DFT results

r²SCAN run on triclinic Ca₂GeP₄Pt (P1, No. 1) finished: unit cell volume = 678.4 Å³, number of atoms in the cell = 32
PBE run on orthorhombic BIrLi (Fddd, No. 70) finished: unit cell volume (Z = 16) = 602.4 Å³
r²SCAN run on tetragonal Al₂Ru₃Ti₆Zn (I4/mmm, No. 139) finished: unit cell volume (Z = 2) = 361.9 Å³
PET-MAD-S 1.6 (machine-learned potential) run on rhombohedral AsCuRb₅Sb (R3m, No. 160) finished: unit cell volume (hexagonal axes) = 886.8 Å³, number of formula units Z = 3
SevenNet-l3i5 (machine-learned potential) run on cubic Hf₃N₄Ti (Pm3̄m, No. 221) finished: unit cell volume = 89.98 Å³, number of formula units Z = 1
PBEsol run on monoclinic C₄La₄O₃S (Cm, No. 8) finished: unit cell volume = 442.7 Å³, number of formula units Z = 2
r²SCAN run on Y3As2P (P-3m1) finished: unit cell volume = 144.7 Å³, number of formula units Z = 1
r²SCAN run on orthorhombic B₄HfMn (Cmmm, No. 65) finished: unit cell volume = 210.2 Å³, number of atoms in the cell = 24
r²SCAN run on orthorhombic AgGaO₄Pt (Imma, No. 74) finished: unit cell volume (28 atoms) = 338.5 Å³
r²SCAN run on tetragonal Ga₂O₅Si (I4₁/amd, No. 141) finished: unit cell volume (Z = 4) = 345.6 Å³, volume per atom = 10.80 Å³
PET-OMAD-S+D3(BJ) (machine-learned potential) run on bcc Ar (Im-3m) finished: unit cell volume = 75.61 Å³, number of atoms in the cell = 2, volume per atom = 37.80 Å³
PBEsol run on CaLaPdCu (F-43m) finished: unit cell volume = 356.4 Å³, number of formula units Z = 4
PBEsol run on Cd2PCl (P3m1) finished: unit cell volume = 109.0 Å³, number of atoms in the cell = 4, volume per atom = 27.26 Å³
BLYP run on trigonal Cd₆SSeTe₄ (P3, No. 143) finished: unit cell volume (Z = 1) = 426.7 Å³
rev-vdW-DF2 run on rhombohedral Se₅TeZr₃ (R3, No. 146) finished: unit cell volume (hexagonal axes) = 705.7 Å³, number of atoms in the cell = 27
PBEsol run on monoclinic BiGe₂SbTe₅ (Cm, No. 8) finished: unit cell volume (18 atoms) = 551.4 Å³
AM05 run on monoclinic Al₅BP₆ (C2/m, No. 12) finished: unit cell volume (24 atoms) = 371.5 Å³
PBEsol run on triclinic AsP₃Se₂Te₂Zr₄ (P1, No. 1) finished: unit cell volume = 241.2 Å³, number of atoms in the cell = 12
r²SCAN run on monoclinic AsBa₂Ni₂P₃V₂ (C2, No. 5) finished: unit cell volume (20 atoms) = 398.4 Å³
PBEsol run on In2Ga2SeTe3 (R3m) finished: unit cell volume (hexagonal axes) = 617.0 Å³, number of formula units Z = 3, volume per atom = 25.71 Å³
PBEsol run on Lu6TaO12 (R-3) finished: unit cell volume (hexagonal axes) = 721.4 Å³, number of formula units Z = 3
PBEsol run on rhombohedral AuTe₂Y (R3̄m, No. 166) finished: unit cell volume (hexagonal axes) = 329.1 Å³, number of atoms in the cell = 12
PET-OMat-S+D3(BJ) (machine-learned potential) run on orthorhombic Al₄Bi₂O₉ (Pbam, No. 55) finished: unit cell volume (30 atoms) = 358.5 Å³
PBEsol run on fcc Ti finished: unit cell volume = 66.37 Å³, number of atoms in the cell = 4
r²SCAN run on orthorhombic FeSiY (Pnma, No. 62) finished: unit cell volume = 197.6 Å³, number of atoms in the cell = 12
PET-OMat-S (machine-learned potential) run on MnZnO2 (P-4m2) finished: unit cell volume = 53.00 Å³, number of formula units Z = 1
r²SCAN run on Nb4CuAl (I422) finished: unit cell volume (Z = 2) = 200.3 Å³
SevenNet-l3i5 (machine-learned potential) run on orthorhombic K₃LiO₂ (Ibam, No. 72) finished: unit cell volume = 495.6 Å³, number of atoms in the cell = 24, volume per atom = 20.65 Å³
r²SCAN run on CdCuSb (F-43m) finished: unit cell volume = 251.3 Å³, number of atoms in the cell = 12
r²SCAN run on Ti5Ge2Si2 (Cmce) finished: unit cell volume (Z = 4) = 570.6 Å³
r2SCAN+rVV10 run on Cs2SrCu2Cl6 (C2/m) finished: unit cell volume (22 atoms) = 656.3 Å³, volume per atom = 29.83 Å³
r²SCAN run on orthorhombic O₃RuSr (Imma, No. 74) finished: unit cell volume = 242.7 Å³, number of atoms in the cell = 20, volume per atom = 12.14 Å³